* MoNb₅ (P4/mmm): r2SCAN E_above_hull 6 meV per atom, cohesive energy 6.34 eV atom⁻¹, Fermi-level density of states 1.11 per eV per atom, unenhanced Sommerfeld coefficient γ 15.60 mJ/(mol K²), calculated density 8.84 g/cm3
* RhZnIn2 (P63/mmc): r2SCAN E_above_hull 60 meV per atom, cohesive energy 3.26 eV atom⁻¹, Fermi-level density of states 0.21 per eV per atom, unenhanced Sommerfeld coefficient γ 2.00 mJ/(mol K²), calculated density 9.04 g/cm3
* AlLa₂Zn (P4/mmm): r2SCAN E_above_hull 43 meV per atom, cohesive energy 3.59 eV atom⁻¹, Fermi-level density of states 0.96 per eV per atom, unenhanced Sommerfeld coefficient γ 9.08 mJ/(mol K²), calculated density 5.66 g/cm3
* H₈Zr₅ (I4/m): r2SCAN E_above_hull 4 meV per atom, cohesive energy 4.21 eV atom⁻¹, Fermi-level density of states 0.24 per eV per atom, unenhanced Sommerfeld coefficient γ 7.4 mJ/(mol K²), calculated density 5.66 g/cm3
* AgIrTe₄ (P2/m): r²SCAN+rVV10 E_above_hull 29 meV per atom, cohesive energy 3.64 eV atom⁻¹, Fermi-level density of states 0.27 per eV per atom, unenhanced Sommerfeld coefficient γ 3.78 mJ/(mol K²), calculated density 8.49 g/cm3, formation energy E_f calculated with spin–orbit coupling (SOC) -0.173 eV atom⁻¹
* Pd₄RhZn₅ (P4/mmm): r2SCAN E_above_hull 9 meV per atom, cohesive energy 3.50 eV atom⁻¹, Fermi-level density of states 0.27 per eV per atom, unenhanced Sommerfeld coefficient γ 6.3 mJ/(mol K²), calculated density 10.32 g/cm3
* La₄Mg₇Sn₆ (C2/m): r2SCAN E_above_hull 0.0 meV per atom, cohesive energy 3.40 eV atom⁻¹, Fermi-level density of states 0.39 per eV per atom, unenhanced Sommerfeld coefficient γ 15.8 mJ/(mol K²), calculated density 5.09 g/cm3, formation energy E_f calculated with spin–orbit coupling (SOC) -0.625 eV atom⁻¹
* BiPd₂Ti (P4/mmm): r2SCAN E_above_hull 77 meV per atom, cohesive energy 4.20 eV atom⁻¹, Fermi-level density of states 0.55 per eV per atom, unenhanced Sommerfeld coefficient γ 5.20 mJ/(mol K²), calculated density 10.63 g/cm3, formation energy E_f calculated with spin–orbit coupling (SOC) -0.375 eV atom⁻¹
* Ca₂Pt₂Sc (C2/c): r2SCAN E_above_hull 55 meV per atom, cohesive energy 4.87 eV atom⁻¹, Fermi-level density of states 0.55 per eV per atom, unenhanced Sommerfeld coefficient γ 6.50 mJ/(mol K²), calculated density 7.09 g/cm3, formation energy E_f calculated with spin–orbit coupling (SOC) -0.932 eV atom⁻¹
* Bi₄Pd₃Pt (Cm): r2SCAN E_above_hull 61 meV per atom, cohesive energy 3.62 eV atom⁻¹, Fermi-level density of states 0.42 per eV per atom, unenhanced Sommerfeld coefficient γ 7.92 mJ/(mol K²), calculated density 13.03 g/cm3, formation energy E_f calculated with spin–orbit coupling (SOC) -0.149 eV atom⁻¹
* CdCu₂F₉Tl₃ (P-3m1): r2SCAN E_above_hull 30 meV per atom, cohesive energy 3.53 eV atom⁻¹, Fermi-level density of states 0.11 per eV per atom, unenhanced Sommerfeld coefficient γ 4.1 mJ/(mol K²), calculated density 7.72 g/cm3, formation energy E_f calculated with spin–orbit coupling (SOC) -1.958 eV atom⁻¹
* KYCuSe3 (P21/m): r²SCAN+rVV10 E_above_hull 69 meV per atom, cohesive energy 4.28 eV atom⁻¹, Fermi-level density of states 0.57 per eV per atom, unenhanced Sommerfeld coefficient γ 8.10 mJ/(mol K²), calculated density 4.41 g/cm3